Simulation summary

Compound	Space group	System	Theory	Work function φ [eV]	expt.
half-Heusler HoPdBi(110)	-	terminated by HoPdBi over HoPdBi	DFT (r2SCAN)	3.60	-
ScMnAu4	P4/mmm	(112) surface	DFT (r2SCAN)	3.88	-
orthorhombic YPdGa2(110)	Cmcm	terminated by Y over Pd	DFT (r2SCAN)	2.93	-
La6GaSb2	P-62m	(10-10) surface, 22.1 Å film	DFT (r2SCAN)	2.90	-
trigonal ReB3(10-10)	P-3m1	-	DFT (r2SCAN)	5.28	-
orthorhombic HfVMo(110)	Imma	-	DFT (r2SCAN)	3.67	-
orthorhombic Ti4ZnGa3(001)	Fmmm	terminated by 2 Ti over 2 Ga	DFT (r2SCAN)	3.36	-
L11 PtCu(10-11)	-	terminated by a half layer of Pt over Cu	DFT (r2SCAN)	5.16	-
L12 ZrAl3(111)	-	terminated by ZrAl3 over ZrAl3	DFT (r2SCAN)	4.39	ZrAl3 (phase not stated): work function 3.31 eV (1400 K, approximate)
tetragonal InBi(001)	P4/nmm	-	r²SCAN+rVV10	4.46	-
cubic MgScGa(110)	F-43m	6.8 Å film	DFT (LDA)	4.04	-
TiAuAl	F-43m	(110) surface, 8.5 Å film	EV93	3.59	-